Simulation summary

When NaB6 (Pm-3m) is calculated with DFT (r2SCAN), the ΔE_f is -0.06 eV per atom.

When MgCuBi (P63mc) is calculated with DFT (r2SCAN), the ΔE_f is -0.07 eV per atom.

When RbK2H3 (Immm) is calculated with DFT (r2SCAN), the ΔE_f is -0.28 eV per atom.

When GaCr(BO3)2 (R-3) is calculated with r2SCAN+U, the ΔE_f is -2.49 eV per atom.

When HgTcF6 (C2/m) is calculated with r2SCAN+D3(BJ), the ΔE_f is -1.90 eV per atom.

We ran r2SCAN+rVV10 on La4AsP2O (Cmcm) and found that its ΔE_f is -2.10 eV per atom.

We ran DFT (PBEsol) on Hg7S5Se2 (R3m) and found that its ΔE_f is -0.20 eV per atom.

When C19H18FNO (P21) is calculated with r2SCAN+rVV10, the ΔE_f is -0.14 eV per atom.

When BaAlCuS3 (Cmcm) is calculated with BLYP (remark: doubtful: it includes the strain energy of another functional's geometry), the ΔE_f is -1.29 eV per atom.

When KMg4As3 (P4/mmm) is calculated with DFT (r2SCAN), the ΔE_f is -0.79 eV per atom.

We ran DFT (r2SCAN) on CrNi9Ga2 (P4/mmm) and found that its ΔE_f is -0.18 eV per atom.

When Zr4N3O (Cmmm) is calculated with DFT (PBEsol), the ΔE_f is -2.11 eV per atom.

We ran r2SCAN+rVV10 on NiTe2 (P63mc) and found that its ΔE_f is -0.23 eV per atom. In experiments on NiTe2 (P-3m1), the formation enthalpy is -21 kcal/mol (298 K).

When Ca2InGe (Amm2) is calculated with DFT (r2SCAN), the ΔE_f is -0.67 eV per atom.

We ran DFT (r2SCAN) on CaGa3(BO3)4 (R32) and found that its ΔE_f is -2.40 eV per atom.

We ran DFT (r2SCAN) on VNiZn (Pmmn) and found that its ΔE_f is -0.15 eV per atom.

When Hf4PdGa (P4/mcc) is calculated with DFT (r2SCAN), the ΔE_f is -0.45 eV per atom.

When MgNiFeRuO6 (R3) is calculated with r2SCAN+U, the ΔE_f is -1.69 eV per atom.

We ran DFT (r2SCAN) on CaLaGa2 (Amm2) and found that its ΔE_f is -0.62 eV per atom.

When Ca2AgRuO6 (R3) is calculated with DFT (r2SCAN), the ΔE_f is -1.74 eV per atom.

When ordered In0.2Ga0.8Sb (R3m) is calculated with DFT (r2SCAN), the ΔE_f is -0.21 eV per atom.

When AgHfPO5 (C2/c) is calculated with optB88-vdW (remark: doubtful: it includes the strain energy of another functional's geometry), the ΔE_f is -2.57 eV per atom.

When Zn3TlFeO6 (R3m) is calculated with DFT (LDA) (remark: doubtful: it includes the strain energy of another functional's geometry), the ΔE_f is -1.48 eV per atom.

We ran r2SCAN+rVV10 on Tl2TeCl6 (Fm-3m) and found that its ΔE_f is -1.03 eV per atom.